{"formula": "Ba3Te2O9", "sg": "P63/mmc, hexagonal", "case": "holes", "xc": "HSE06+SOC", "absolute Seebeck coefficient S(T = 300 K) at doping level N = 1e+18 cm⁻³ [μV/K]": 648, "absolute Seebeck coefficient S(T = 300 K) at doping level N = 1e+19 cm⁻³ [μV/K]": 451, "absolute Seebeck coefficient S(T = 300 K) at doping level N = 1e+20 cm⁻³ [μV/K]": 266, "absolute Seebeck coefficient S(T = 300 K) at doping level N = 1e+21 cm⁻³ [μV/K]": 114}
{"formula": "ruthenium aluminum boride Ru4Al3B2", "sg": "P4/mmm, tetragonal", "case": "neutral carbon in an interstitial position, 36-atom cell, chemical potentials of the pure elements", "xc": "N12", "remark": "doubtful: it includes the strain energy of another functional's geometry", "formation enthalpy [eV]": 2.83}
{"formula": "LaZnSbO", "sg": "P4/nmm", "case": "holes", "xc": "r²SCAN+SOC", "remark": "The undoped crystal's own electrons and holes change the coefficient by 10 μV/K or more up to 10¹⁹ per cm³ at 300 K, up to 10²⁰ at 600 K and up to 10²⁰ at 900 K, and the second set's often at heavier doping and lower temperature too. Those values, of which some even have their sign reversed, hang on the gap, and on giving electrons and holes the same relaxation time. r2SCAN can close a real gap. HSE06 gives these bands a gap of 0.36 eV", "absolute Seebeck coefficient S(T = 600 K) at doping level N = 1e+18 cm⁻³ [μV/K]": -43, "absolute Seebeck coefficient S(T = 600 K) at doping level N = 1e+19 cm⁻³ [μV/K]": -1, "absolute Seebeck coefficient S(T = 600 K) at doping level N = 1e+20 cm⁻³ [μV/K]": 148, "absolute Seebeck coefficient S(T = 600 K) at doping level N = 1e+21 cm⁻³ [μV/K]": 70}
{"formula": "Cu2ICl3", "sg": "Pm", "xc": "r²SCAN+rVV10", "valence band DOS mass [m_e]": 5.6, "effective density of states in the valence band at 300 K [per cm³]": 3.3e+20, "energy separation to the next valence band of the same spin [eV]": 0.02}